At the r2SCAN meta-GGA level, orthorhombic Y2MgPd2 [Immm, No. 71] shows a field gradient Vzz (Y) of 2.28 ×10²¹ V/m², a field gradient's asymmetry (Y) of 0.45, a field gradient Vzz (Mg) of 2.41 ×10²¹ V/m², a field gradient's asymmetry (Mg) of 0.46, a quadrupole coupling size (Mg) of 11.6 MHz and a highest NQR line (Mg) of 3.34 MHz.
According to r2SCAN meta-GGA, Ta2Nb2C3 [C2/m] has a field gradient Vzz (Ta) of -17.8 ×10²¹ V/m², a field gradient's asymmetry (Ta) of 0.08, a quadrupole coupling size (Ta) of 1364 MHz, a highest NQR line (Ta) of 292 MHz, a field gradient Vzz (Nb) of 1.78 ×10²¹ V/m² and a field gradient's asymmetry (Nb) of 0.15.
According to r2SCAN meta-GGA, tetragonal Ba5In2Ge [I4/mcm, No. 140] has a field gradient Vzz (In) of -7.86 ×10²¹ V/m², a field gradient's asymmetry (In) of 0.25, a quadrupole coupling size (In) of 147 MHz, a highest NQR line (In) of 24.3 MHz, a field gradient Vzz (Ge) of 2.13 ×10²¹ V/m² and a field gradient's asymmetry (Ge) of 0.00.
At the r2SCAN meta-GGA level, tetragonal Sr2MgGeN [P4/mmm, No. 123] shows a field gradient Vzz (Sr) of -11.3 ×10²¹ V/m², a field gradient's asymmetry (Sr) of 0.22, a quadrupole coupling size (Sr) of 83.5 MHz, a highest NQR line (Sr) of 13.9 MHz, a field gradient Vzz (Mg) of -6.86 ×10²¹ V/m² and a field gradient's asymmetry (Mg) of 0.00.
According to r2SCAN meta-GGA, orthorhombic TiRhGa2 [Cmcm, No. 63] has a field gradient Vzz (Ga) of 3.77 ×10²¹ V/m², a field gradient's asymmetry (Ga) of 0.38, a quadrupole coupling size (Ga) of 15.6 MHz and a highest NQR line (Ga) of 7.97 MHz.
At the r2SCAN meta-GGA level, orthorhombic CoPTe [Pca2_1, No. 29] shows a field gradient Vzz (Co) of -3.73 ×10²¹ V/m², a field gradient's asymmetry (Co) of 0.17, a quadrupole coupling size (Co) of 37.9 MHz, a highest NQR line (Co) of 8.10 MHz, a field gradient Vzz (P) of 8.48 ×10²¹ V/m² and a field gradient's asymmetry (P) of 0.10.
At the r2SCAN+U level, cubic Sr2NiTeO6 [Fm-3m, No. 225] shows a field gradient Vzz (Sr) of -0.023 ×10²¹ V/m², a field gradient's asymmetry (Sr) of 0.00, a quadrupole coupling size (Sr) of 0.171 MHz, a highest NQR line (Sr) of 0.028 MHz, a field gradient Vzz (Ni) of -0.085 ×10²¹ V/m² and a field gradient's asymmetry (Ni) of 0.00.
At the r2SCAN meta-GGA level, orthorhombic Y2GaSi2 [Immm, No. 71] shows a field gradient Vzz (Si) of -4.09 ×10²¹ V/m² and a field gradient's asymmetry (Si) of 0.68.
According to r2SCAN meta-GGA, orthorhombic NaBaP3O9 [P2_12_12_1, No. 19] has a field gradient Vzz (Na) of -0.93 ×10²¹ V/m², a field gradient's asymmetry (Na) of 0.97, a quadrupole coupling size (Na) of 2.33 MHz, a highest NQR line (Na) of 1.34 MHz, a field gradient Vzz (Ba) of 7.43 ×10²¹ V/m² and a field gradient's asymmetry (Ba) of 0.89.
At the r2SCAN+rVV10 level, monoclinic Mg(ClO4)2·2H2O [C2/m, No. 12] shows a field gradient Vzz (Mg) of -1.69 ×10²¹ V/m², a field gradient's asymmetry (Mg) of 0.01, a quadrupole coupling size (Mg) of 8.12 MHz, a highest NQR line (Mg) of 2.43 MHz, a field gradient Vzz (H) of 4.16 ×10²¹ V/m² and a field gradient's asymmetry (H) of 0.13.
According to r2SCAN+rVV10, monoclinic La4CSe3 [P2/c, No. 13] has a field gradient Vzz (C) of -0.15 ×10²¹ V/m² and a field gradient's asymmetry (C) of 0.58.
According to r2SCAN+rVV10, monoclinic CsLaTiS4 [P2_1/m, No. 11] has a field gradient Vzz (Cs) of 5.25 ×10²¹ V/m², a field gradient's asymmetry (Cs) of 0.36, a quadrupole coupling size (Cs) of 0.436 MHz, a highest NQR line (Cs) of 0.092 MHz, a field gradient Vzz (La) of 10.0 ×10²¹ V/m² and a field gradient's asymmetry (La) of 0.50.
According to r2SCAN meta-GGA, Sc2Au4Zn5 [Fmmm] has a field gradient Vzz (Sc) of 5.68 ×10²¹ V/m², a field gradient's asymmetry (Sc) of 0.05, a quadrupole coupling size (Sc) of 30.2 MHz and a highest NQR line (Sc) of 6.47 MHz.
According to r2SCAN meta-GGA, orthorhombic SrAu3In3 [Pmmn, No. 59] has a field gradient Vzz (Sr) of -1.38 ×10²¹ V/m², a field gradient's asymmetry (Sr) of 0.34, a quadrupole coupling size (Sr) of 10.2 MHz and a highest NQR line (Sr) of 1.68 MHz.
At the r2SCAN meta-GGA level, AgScPaS4 [Imma] shows a field gradient Vzz (Ag) of -3.88 ×10²¹ V/m², a field gradient's asymmetry (Ag) of 0.64, a field gradient Vzz (Sc) of 0.168 ×10²¹ V/m², a field gradient's asymmetry (Sc) of 0.74, a quadrupole coupling size (Sc) of 0.896 MHz and a highest NQR line (Sc) of 0.181 MHz.
At the r2SCAN+rVV10 level, tetragonal La2BiSb4 [P-4m2, No. 115] shows a field gradient Vzz (La) of 5.64 ×10²¹ V/m², a field gradient's asymmetry (La) of 0.52, a quadrupole coupling size (La) of 28.1 MHz, a highest NQR line (La) of 5.85 MHz, a field gradient Vzz (Bi) of 16.7 ×10²¹ V/m² and a field gradient's asymmetry (Bi) of 0.00.
At the r2SCAN+U+rVV10 level, triclinic WHBr6 [P-1, No. 2] shows a field gradient Vzz (W) of -26.0 ×10²¹ V/m², a field gradient's asymmetry (W) of 0.01, a field gradient Vzz (H) of 0.48 ×10²¹ V/m², a field gradient's asymmetry (H) of 0.28, a quadrupole coupling size (H) of 0.033 MHz and a highest NQR line (H) of 0.027 MHz.
According to r2SCAN meta-GGA, orthorhombic CaNbO2N (calcium niobium oxynitride) [Pmc2_1, No. 26] has a field gradient Vzz (Nb) of -6.13 ×10²¹ V/m², a field gradient's asymmetry (Nb) of 0.46, a quadrupole coupling size (Nb) of 47.4 MHz, a highest NQR line (Nb) of 7.76 MHz, a field gradient Vzz (N) of -3.04 ×10²¹ V/m² and a field gradient's asymmetry (N) of 0.26.
At the r2SCAN+U level, tetragonal SrAcVO4 [I4mm, No. 107] shows a field gradient Vzz (V) of -4.85 ×10²¹ V/m², a field gradient's asymmetry (V) of 0.00, a quadrupole coupling size (V) of 6.09 MHz and a highest NQR line (V) of 1.31 MHz.
According to r2SCAN meta-GGA, hexagonal Mg14ZrNi [P-6m2, No. 187] has a field gradient Vzz (Zr) of 2.83 ×10²¹ V/m², a field gradient's asymmetry (Zr) of 0.00, a quadrupole coupling size (Zr) of 12.0 MHz, a highest NQR line (Zr) of 3.61 MHz, a field gradient Vzz (Ni) of -0.76 ×10²¹ V/m² and a field gradient's asymmetry (Ni) of 0.00.
At the r2SCAN meta-GGA level, hexagonal La3Pd2CuIn3 [P-62m, No. 189] shows a field gradient Vzz (La) of -6.92 ×10²¹ V/m², a field gradient's asymmetry (La) of 0.81, a quadrupole coupling size (La) of 34.5 MHz, a highest NQR line (La) of 6.87 MHz, a field gradient Vzz (Pd) of 15.3 ×10²¹ V/m² and a field gradient's asymmetry (Pd) of 0.00.
At the r2SCAN meta-GGA level, tetragonal Ca2RhPt4Ge3 [P-4m2, No. 115] shows a field gradient Vzz (Ca) of 1.65 ×10²¹ V/m², a field gradient's asymmetry (Ca) of 0.51, a quadrupole coupling size (Ca) of 1.63 MHz, a highest NQR line (Ca) of 0.340 MHz, a field gradient Vzz (Rh) of -5.35 ×10²¹ V/m² and a field gradient's asymmetry (Rh) of 0.00.
According to r2SCAN+rVV10, Sn2AsSe [R-3m] has a field gradient Vzz (Sn) of 1.55 ×10²¹ V/m², a field gradient's asymmetry (Sn) of 0.00, a field gradient Vzz (As) of 1.00 ×10²¹ V/m², a field gradient's asymmetry (As) of 0.00, a quadrupole coupling size (As) of 7.54 MHz and a highest NQR line (As) of 3.77 MHz.
According to r2SCAN meta-GGA, HfTi2Mn [Immm] has a field gradient Vzz (Hf) of -16.3 ×10²¹ V/m², a field gradient's asymmetry (Hf) of 0.20, a quadrupole coupling size (Hf) of 1330 MHz, a highest NQR line (Hf) of 284 MHz, a field gradient Vzz (Ti) of 3.25 ×10²¹ V/m² and a field gradient's asymmetry (Ti) of 0.06.
At the r2SCAN meta-GGA level, orthorhombic BaNi2Al5 [Immm, No. 71] shows a field gradient Vzz (Ba) of 8.82 ×10²¹ V/m², a field gradient's asymmetry (Ba) of 0.80, a quadrupole coupling size (Ba) of 50.3 MHz, a highest NQR line (Ba) of 27.7 MHz, a field gradient Vzz (Ni) of -1.23 ×10²¹ V/m² and a field gradient's asymmetry (Ni) of 0.48.
According to r2SCAN meta-GGA, hexagonal Ca3NiGa3Si2 [P-62m, No. 189] has a field gradient Vzz (Ca) of -1.06 ×10²¹ V/m², a field gradient's asymmetry (Ca) of 0.41, a quadrupole coupling size (Ca) of 1.04 MHz, a highest NQR line (Ca) of 0.220 MHz, a field gradient Vzz (Ni) of 3.91 ×10²¹ V/m² and a field gradient's asymmetry (Ni) of 0.00.
According to r2SCAN meta-GGA, tetragonal LiY4Se5 [I4/m, No. 87] has a field gradient Vzz (Li) of -0.03 ×10²¹ V/m², a field gradient Vzz (Y) of 0.38 ×10²¹ V/m² and a field gradient's asymmetry (Y) of 0.55.
At the r2SCAN meta-GGA level, orthorhombic Ba2CuAu3 [Fmmm, No. 69] shows a field gradient Vzz (Cu) of 5.80 ×10²¹ V/m², a field gradient's asymmetry (Cu) of 0.04, a quadrupole coupling size (Cu) of 30.8 MHz and a highest NQR line (Cu) of 15.4 MHz.
At the r2SCAN meta-GGA level, V2Rh3Pd3 [Pmmm] shows a field gradient Vzz (V) of -0.76 ×10²¹ V/m², a field gradient's asymmetry (V) of 0.96, a quadrupole coupling size (V) of 0.954 MHz and a highest NQR line (V) of 0.184 MHz.
At the r2SCAN+rVV10 level, orthorhombic Cs2LiMnS4 [Fddd, No. 70] shows a field gradient Vzz (S) of 8.41 ×10²¹ V/m², a field gradient's asymmetry (S) of 0.03, a quadrupole coupling size (S) of 14.1 MHz and a highest NQR line (S) of 7.06 MHz.
At the r2SCAN meta-GGA level, monoclinic Ba2Ag2F7 [C2/m, No. 12] shows a field gradient Vzz (Ag) of -3.19 ×10²¹ V/m², a field gradient's asymmetry (Ag) of 0.17, a field gradient Vzz (Ba) of 7.13 ×10²¹ V/m², a field gradient's asymmetry (Ba) of 0.72, a quadrupole coupling size (Ba) of 40.7 MHz and a highest NQR line (Ba) of 22.0 MHz.
At the r2SCAN meta-GGA level, TlPbCuAs2S5 [P-1] shows a field gradient Vzz (Tl) of -11.2 ×10²¹ V/m², a field gradient's asymmetry (Tl) of 0.94, a field gradient Vzz (Pb) of -10.5 ×10²¹ V/m², a field gradient's asymmetry (Pb) of 0.93, a field gradient Vzz (Cu) of 7.38 ×10²¹ V/m² and a field gradient's asymmetry (Cu) of 0.26.